compound  symmetry  case  functional  remark  E_surf [J/m^2]
HfZnSi(001) slab  Pnma, no. 62  -  DFT (r2SCAN)  -  1.65
monoclinic Cu2GeS3(110) slab  -  -  r2SCAN+rVV10  -  0.61
La17CrSn6O36(1-20) slab  P1, no. 1  -  DFT (r2SCAN)  -  0.72
CoNi2Ga7  I4/mmm  (110) surface, no spin  DFT (r2SCAN)  -  1.20
ZnAl2SnN4(112) slab  I-42m, no. 121  -  DFT (r2SCAN)  may be polar  2.21
MnSn(BO3)2(10-14) slab  R-3, no. 148  O-terminated, with O and MnSnB2O2 beneath  r2SCAN+U  -  0.97
Al2SeS2  Cc  (010) surface  DFT (r2SCAN)  -  0.46
BeRh2O4(201) slab  Pnma, no. 62  -  DFT (r2SCAN)  may be polar  2.13
Sr4Cu2Fe3O8Se2(001) slab  I4/mmm, no. 139  terminated by a half layer of Cu, with Se beneath  DFT (r2SCAN)  -  0.93
MnAl3N4(102) slab  P-4m2, no. 115  -  DFT (r2SCAN)  -  2.48
Sc2WAl3(310) slab  P4332, no. 212  -  DFT (r2SCAN)  -  1.63
Zr4RuSi4(111) slab  C2/m, no. 12  -  DFT (r2SCAN)  -  2.13
MgY2Sc(110) slab  P4mm, no. 99  7.4 Å thick film  hybrid DFT (HSE06)  doubtful: it includes the strain energy of another functional's geometry  1.03
Ba3Sc4O9(02-27) slab  R-3m, no. 166  terminated by Ba (out of Ba3Sc4O9), with Ba2Sc4O9 (out of Ba3Sc4O9) and Ba3Sc4O9 beneath  DFT (r2SCAN)  -  1.06
SrSiAs2O8(100) slab  C2/m, no. 12  11.8 Å thick film  SevenNet-l3i5+D3(BJ) (machine-learned potential)  -  1.72
Cu6GaGe(30-31) slab  P-6m2, no. 187  -  DFT (r2SCAN)  -  1.30